First-principles data

According to r2SCAN+U+rVV10, tetragonal thallium copper cadmium chloride (Tl2CuCdCl6) (I4/m) has a field gradient Vzz (Tl) of -3.18 ×10²¹ V/m², a field gradient's asymmetry (Tl) of 0.01, a field gradient Vzz (Cu) of -14.0 ×10²¹ V/m², a field gradient's asymmetry (Cu) of 0.00, a quadrupole coupling size (Cu) of 74.4 MHz and a highest NQR line (Cu) of 37.2 MHz.

At the r²SCAN level, monoclinic sodium beryllium fluoride (Na2Be2F7) (C2/m) shows a field gradient Vzz (Na) of -1.44 ×10²¹ V/m², a field gradient's asymmetry (Na) of 0.93, a quadrupole coupling size (Na) of 3.63 MHz, a highest NQR line (Na) of 2.06 MHz, a field gradient Vzz (Be) of -0.48 ×10²¹ V/m² and a field gradient's asymmetry (Be) of 0.94.

At the r2SCAN+U+rVV10 level, KTl2CuCl5 (I4cm) shows a field gradient Vzz (Cu) of -19.9 ×10²¹ V/m², a field gradient's asymmetry (Cu) of 0.18, a quadrupole coupling size (Cu) of 106 MHz and a highest NQR line (Cu) of 53.2 MHz.

According to r²SCAN, tetragonal lanthanum magnesium silver germanide (LaMgAgGe2) (I-4m2) has a field gradient Vzz (La) of 5.05 ×10²¹ V/m², a field gradient's asymmetry (La) of 0.00, a quadrupole coupling size (La) of 25.2 MHz, a highest NQR line (La) of 5.39 MHz, a field gradient Vzz (Mg) of -0.75 ×10²¹ V/m² and a field gradient's asymmetry (Mg) of 0.00.

According to r²SCAN, Hf2Ni (I4/mcm) has a field gradient Vzz (Hf) of -16.2 ×10²¹ V/m², a field gradient's asymmetry (Hf) of 0.75, a quadrupole coupling size (Hf) of 1322 MHz, a highest NQR line (Hf) of 266 MHz, a field gradient Vzz (Ni) of 1.16 ×10²¹ V/m² and a field gradient's asymmetry (Ni) of 0.00.

According to r2SCAN+rVV10, orthorhombic Ag2IF (Cmce) has a field gradient Vzz (I) of 17.7 ×10²¹ V/m², a field gradient's asymmetry (I) of 0.46, a quadrupole coupling size (I) of 295 MHz, a highest NQR line (I) of 85.1 MHz, a field gradient Vzz (F) of 3.86 ×10²¹ V/m² and a field gradient's asymmetry (F) of 0.26.

At the r²SCAN level, tetragonal calcium nickel copper silicide (CaNiCuSi2) (I-4m2) shows a field gradient Vzz (Ca) of -0.08 ×10²¹ V/m², a field gradient's asymmetry (Ca) of 0.00, a quadrupole coupling size (Ca) of 0.077 MHz, a highest NQR line (Ca) of 0.017 MHz, a field gradient Vzz (Ni) of -0.18 ×10²¹ V/m² and a field gradient's asymmetry (Ni) of 0.00.

According to r²SCAN, rhombohedral cesium copper aluminum fluoride (Cs2CuAl3F12) (R-3m) has a field gradient Vzz (Cs) of -0.70 ×10²¹ V/m², a field gradient's asymmetry (Cs) of 0.00, a quadrupole coupling size (Cs) of 0.058 MHz, a highest NQR line (Cs) of 0.013 MHz, a field gradient Vzz (Cu) of 0.57 ×10²¹ V/m² and a field gradient's asymmetry (Cu) of 0.00.

According to r2SCAN+rVV10, C17H13NOS2 (P-1) has a field gradient Vzz (O) of -14.5 ×10²¹ V/m², a field gradient's asymmetry (O) of 0.12, a quadrupole coupling size (O) of 8.95 MHz, a highest NQR line (O) of 2.68 MHz, a field gradient Vzz (N) of -6.14 ×10²¹ V/m² and a field gradient's asymmetry (N) of 0.16.

At the r2SCAN+rVV10 level, Gd3Au3Bi4 (I-43d) shows a field gradient Vzz (Gd) of 4.62 ×10²¹ V/m², a field gradient's asymmetry (Gd) of 0.01, a quadrupole coupling size (Gd) of 142 MHz, a highest NQR line (Gd) of 70.9 MHz, a field gradient Vzz (Bi) of -43.2 ×10²¹ V/m² and a field gradient's asymmetry (Bi) of 0.01.

At the r²SCAN level, orthorhombic intermetallic CaIrPd (Imma) shows a field gradient Vzz (Ca) of -0.74 ×10²¹ V/m², a field gradient's asymmetry (Ca) of 0.26, a quadrupole coupling size (Ca) of 0.725 MHz, a highest NQR line (Ca) of 0.154 MHz, a field gradient Vzz (Pd) of -11.2 ×10²¹ V/m² and a field gradient's asymmetry (Pd) of 0.38.

At the r²SCAN level, tetragonal intermetallic Zr4NiGa (I422) shows a field gradient Vzz (Zr) of -8.08 ×10²¹ V/m², a field gradient's asymmetry (Zr) of 0.09, a quadrupole coupling size (Zr) of 34.4 MHz, a highest NQR line (Zr) of 10.3 MHz, a field gradient Vzz (Ga) of 5.74 ×10²¹ V/m² and a field gradient's asymmetry (Ga) of 0.00.

According to r2SCAN+U, CsCoHP3O10 (C2) has a field gradient Vzz (Cs) of 7.82 ×10²¹ V/m², a field gradient's asymmetry (Cs) of 0.41, a quadrupole coupling size (Cs) of 0.649 MHz, a highest NQR line (Cs) of 0.137 MHz, a field gradient Vzz (Co) of 19.7 ×10²¹ V/m² and a field gradient's asymmetry (Co) of 0.61.

According to r²SCAN, orthorhombic Ga(SH)S (Pna21) has a field gradient Vzz (Ga) of -6.58 ×10²¹ V/m², a field gradient's asymmetry (Ga) of 0.72, a quadrupole coupling size (Ga) of 27.2 MHz, a highest NQR line (Ga) of 14.7 MHz, a field gradient Vzz (H) of 1.90 ×10²¹ V/m² and a field gradient's asymmetry (H) of 0.04.

At the r²SCAN level, monoclinic yttrium titanium gallium nitride (Y2Ti4Ga3N3) (C2/c) shows a field gradient Vzz (Y) of 3.60 ×10²¹ V/m² and a field gradient's asymmetry (Y) of 0.41.

At the r²SCAN level, tetragonal intermetallic MnCo5Ga2 (I4/mmm) shows a field gradient Vzz (Mn) of 1.07 ×10²¹ V/m², a field gradient's asymmetry (Mn) of 0.00, a quadrupole coupling size (Mn) of 8.52 MHz, a highest NQR line (Mn) of 2.55 MHz, a field gradient Vzz (Ga) of -2.54 ×10²¹ V/m² and a field gradient's asymmetry (Ga) of 0.00.

At the r²SCAN level, monoclinic intermetallic Mg8IrGa2 (C2/m) shows a field gradient Vzz (Ga) of 3.86 ×10²¹ V/m², a field gradient's asymmetry (Ga) of 0.76, a quadrupole coupling size (Ga) of 16.0 MHz and a highest NQR line (Ga) of 8.71 MHz.

At the r2SCAN+rVV10 level, tetragonal rubidium indium bromide (Rb4InBr5) (I4) shows a field gradient Vzz (Rb) of -1.05 ×10²¹ V/m², a field gradient's asymmetry (Rb) of 0.98, a quadrupole coupling size (Rb) of 3.38 MHz, a highest NQR line (Rb) of 1.94 MHz, a field gradient Vzz (In) of -6.36 ×10²¹ V/m² and a field gradient's asymmetry (In) of 0.00.

At the r2SCAN+U level, CoCm2(SO4)2(TeO3)2 (P-1) shows a field gradient Vzz (S) of 2.01 ×10²¹ V/m², a field gradient's asymmetry (S) of 0.61, a quadrupole coupling size (S) of 3.37 MHz and a highest NQR line (S) of 1.79 MHz.

According to r2SCAN+rVV10, tetragonal lead cadmium tin chloride (PbCdSnCl6) (P42nm) has a field gradient Vzz (Pb) of -5.46 ×10²¹ V/m², a field gradient's asymmetry (Pb) of 0.92, a field gradient Vzz (Cd) of -1.58 ×10²¹ V/m², a field gradient's asymmetry (Cd) of 0.62, a field gradient Vzz (Sn) of -2.12 ×10²¹ V/m² and a field gradient's asymmetry (Sn) of 0.66.

At the r²SCAN level, lautite (CuAsS) shows a field gradient Vzz (Cu) of 3.99 ×10²¹ V/m², a field gradient's asymmetry (Cu) of 0.41, a quadrupole coupling size (Cu) of 21.2 MHz, a highest NQR line (Cu) of 10.9 MHz, a field gradient Vzz (As) of -17.0 ×10²¹ V/m² and a field gradient's asymmetry (As) of 0.57.

According to r²SCAN, orthorhombic intermetallic HfMo (Imma) has a field gradient Vzz (Hf) of -6.37 ×10²¹ V/m², a field gradient's asymmetry (Hf) of 0.39, a quadrupole coupling size (Hf) of 519 MHz, a highest NQR line (Hf) of 109 MHz, a field gradient Vzz (Mo) of 2.87 ×10²¹ V/m² and a field gradient's asymmetry (Mo) of 0.58.

At the r²SCAN level, rhombohedral intermetallic Sc4Ru2Cu (R-3m) shows a field gradient Vzz (Ru) of 1.28 ×10²¹ V/m², a field gradient's asymmetry (Ru) of 0.00, a quadrupole coupling size (Ru) of 14.2 MHz, a highest NQR line (Ru) of 4.26 MHz, a field gradient Vzz (Cu) of 0.72 ×10²¹ V/m² and a field gradient's asymmetry (Cu) of 0.00.

At the r2SCAN+U+rVV10 level, monoclinic potassium lead manganese bromide (KPbMnBr5) (C2/c) shows a field gradient Vzz (Mn) of 1.37 ×10²¹ V/m², a field gradient's asymmetry (Mn) of 0.94, a quadrupole coupling size (Mn) of 11.0 MHz and a highest NQR line (Mn) of 2.93 MHz.